First-principles data

crystal	symmetry	functional	result
Zr4Co3Ir	Pmmm	DFT (r2SCAN)	Fermi-level DOS projected onto Zr 4d orbitals (per eV per Zr atom) 0.74; Fermi-level DOS projected onto Co 3d orbitals (per eV per Co atom) 0.22; Fermi-level DOS projected onto Ir 5d orbitals (per eV per Ir atom) 0.27
InPt4Tb	F-43m	DFT (r2SCAN)	Fermi-level DOS projected onto Tb 5d orbitals (per eV per Tb atom) 0.33; Fermi-level DOS projected onto Pt 5d orbitals (per eV per Pt atom) 0.45; Fermi-level DOS projected onto In 5s orbitals (per eV per In atom) 0.055; Fermi-level DOS projected onto In 5p orbitals (per eV per In atom) 0.62
In3SbTe2	Immm	r²SCAN+rVV10	Fermi-level DOS projected onto In 5s orbitals (per eV per In atom) 0.18; Fermi-level DOS projected onto In 5p orbitals (per eV per In atom) 0.14; Fermi-level DOS projected onto Sb 5s orbitals (per eV per Sb atom) 0.024; Fermi-level DOS projected onto Sb 5p orbitals (per eV per Sb atom) 0.23; Fermi-level DOS projected onto Te 5s orbitals (per eV per Te atom) 0.016; Fermi-level DOS projected onto Te 5p orbitals (per eV per Te atom) 0.17
Fr2Cl13	P-1	r²SCAN+rVV10	Fermi-level DOS projected onto Cl 3p orbitals (per eV per Cl atom) 0.085
Ni4La2P3	I-4m2	DFT (r2SCAN)	Fermi-level DOS projected onto La 5d orbitals (per eV per La atom) 0.36; Fermi-level DOS projected onto La 4f orbitals (per eV per La atom) 0.052; Fermi-level DOS projected onto Ni 3d orbitals (per eV per Ni atom) 0.24; Fermi-level DOS projected onto P 3p orbitals (per eV per P atom) 0.14
Ga3CuNi4Y2	P-4m2	DFT (r2SCAN)	Fermi-level DOS projected onto Y 4d orbitals (per eV per Y atom) 0.70; Fermi-level DOS projected onto Ni 3d orbitals (per eV per Ni atom) 0.53; Fermi-level DOS projected onto Cu 3d orbitals (per eV per Cu atom) 0.13; Fermi-level DOS projected onto Ga 4s orbitals (per eV per Ga atom) 0.042; Fermi-level DOS projected onto Ga 4p orbitals (per eV per Ga atom) 0.47
DyPt8P2	C2/m	DFT (r2SCAN)	Fermi-level DOS projected onto Dy 5d orbitals (per eV per Dy atom) 0.27; Fermi-level DOS projected onto Pt 5d orbitals (per eV per Pt atom) 0.37; Fermi-level DOS projected onto P 3p orbitals (per eV per P atom) 0.22
In7Sc	Fm-3m	DFT (r2SCAN)	Fermi-level DOS projected onto Sc 3d orbitals (per eV per Sc atom) 0.84; Fermi-level DOS projected onto In 5s orbitals (per eV per In atom) 0.13; Fermi-level DOS projected onto In 5p orbitals (per eV per In atom) 0.27